First-principles data

r2SCAN+rVV10 run on Sc2F3Cl3 in P-6m2 finished: volume of the conventional unit cell (8 atoms) = 125.2 Å³, volume per atom = 15.65 Å³
HSE06+D3 run on (N3S4)(NO3) in P2_1/c finished: volume of the conventional unit cell (Z = 4) = 707.1 Å³
PBE+D3 run on tremolite Ca2Mg5Si8O22(OH)2 finished: volume of the conventional unit cell (Z = 2) = 912.7 Å³
MS-PBEl run on tantalum niobium selenide (TaNb2Se3) in R32 finished: volume of the conventional unit cell (hexagonal axes, 18 atoms) = 314.9 Å³
PET-OMAD-S (machine-learned potential) run on TiNbRu2 intermetallic in P4/mmm finished: volume of the conventional unit cell (4 atoms) = 59.38 Å³
PET-OMat-S (machine-learned potential) run on Cr2NbMoN4 in P3m1 finished: volume of the conventional unit cell = 75.60 Å³, number of formula units Z = 1, volume per atom = 9.450 Å³
MACE-MPA-0 (machine-learned potential) run on Na2Te in Fm-3m finished: volume of the conventional unit cell (12 atoms) = 389.1 Å³
r2SCAN+U run on Ni4O(PO4)2 in P2_1/c finished: volume of the conventional unit cell = 627.0 Å³, number of formula units Z = 4, volume per atom = 10.45 Å³
PBEsol+D3(BJ) run on In2Al2PAs3 in Cmm2 finished: volume of the conventional unit cell = 383.5 Å³, number of formula units Z = 2
r2SCAN+D3(BJ) run on C2Cl4N3Sb in Cmcm finished: volume of the conventional unit cell (40 atoms) = 817.5 Å³
r2SCAN+rVV10 run on indium gallium phosphide (In7GaP8) in F-43m finished: volume of the conventional unit cell = 1586 Å³, number of formula units Z = 4, volume per atom = 24.78 Å³
r2SCAN+U+rVV10 run on manganese titanium iodide (MnTi2I6) in P-31m finished: volume of the conventional unit cell (Z = 1) = 309.0 Å³, volume per atom = 34.33 Å³
PET-OMat-S (machine-learned potential) run on zinc-blende BP in F-43m finished: volume of the conventional unit cell = 93.94 Å³, number of formula units Z = 4
GGA-PBEsol run on CrMnSTe in P3m1 finished: volume of the conventional unit cell = 68.39 Å³, number of atoms in the cell = 4, volume per atom = 17.10 Å³
SOGGA run on cadmium lanthanum nitride (CdLa2N2) in I4/mmm finished: volume of the conventional unit cell (10 atoms) = 186.9 Å³
r2SCAN+rVV10 run on SbSe2 in C2/m finished: volume of the conventional unit cell = 320.8 Å³, number of atoms in the cell = 12